With PBEsol, we obtain for HfZnGa2 (space group P4/mmm, No. 123) an electron-phonon resistivity ρe-ph at 300 K in the lowest-resistivity direction (SOC included) of 8.02 μΩ-cm, a ρ_max/ρ_min over crystal directions (SOC included) of 1.13, a ρph(77 K) from Ziman's formula (SOC included) of 1.43 μΩ-cm, a temperature coefficient of resistivity (TCR) due to electron-phonon scattering at 300 K, including spin-orbit interaction of 0.357 % per K, a Drude relaxation time at 300 K with spin-orbit coupling of 14.6 fs and a PBEsol plasma energy including spin-orbit coupling of 6.21 eV.